Simulation summary

- PtTe (R-3m): r²SCAN+rVV10 mean on-site force constant Φ_ii of Pt 190 N/m, mean on-site force constant Φ_ii of Te 140 N/m
- Ca3Al3SbSi2O14 (P321): r2SCAN mean on-site force constant Φ_ii of Ca 104 N/m, mean on-site force constant Φ_ii of Al 427 N/m, mean on-site force constant Φ_ii of Sb 670 N/m, mean on-site force constant Φ_ii of Si 764 N/m, mean on-site force constant Φ_ii of O 296 N/m
- huanghoite (BaCe(CO3)2F): r²SCAN+U mean on-site force constant Φ_ii of Ba 75 N/m, mean on-site force constant Φ_ii of Ce 189 N/m, mean on-site force constant Φ_ii of C 907 N/m, mean on-site force constant Φ_ii of O 389 N/m, mean on-site force constant Φ_ii of F 53 N/m
- Hf2TiNi2Pd2As4 (Pm): r2SCAN mean on-site force constant Φ_ii of Hf 163 N/m, mean on-site force constant Φ_ii of Ti 140 N/m, mean on-site force constant Φ_ii of Ni 131 N/m, mean on-site force constant Φ_ii of Pd 117 N/m, mean on-site force constant Φ_ii of As 176 N/m